Calculated properties

compound; space group; method; result
V2Pt3S3Se7; Cm; rVV10; "volume of the conventional unit cell (Z = 2) 633.6 Å³; volume per atom 21.12 Å³"
ScIr2Ga4; R-3m; DFT-PBEsol; "volume of the conventional unit cell (hexagonal axes) 332.7 Å³; number of formula units Z 3"
MnCuGa2; P4/mmm; WC; volume of the conventional unit cell (Z = 1) 52.56 Å³
TlSe-type TlInS2; I4/mcm; DFT (r2SCAN); "volume of the conventional unit cell 418.2 Å³; number of formula units Z 4; volume per atom 26.14 Å³"